Simulation summary

CaTi2O4 [Cmcm] (+1% biaxial strain in the (001) plane, other dimensions held) was studied in r²SCAN, where its DOS within ~0.4 eV of E_F equals 0.437 states/eV per atom, its energy relative to the unstrained structure equals 2.739 meV/atom and its avg. in-plane stress (+ = tension) equals 4.321 GPa.
Ca₂Mn₃O₈ [C2/m, monoclinic] was studied in r2SCAN+U, where its closest Mn–O contact distance equals 1.86 Å and its closest Ca–O contact distance equals 2.26 Å.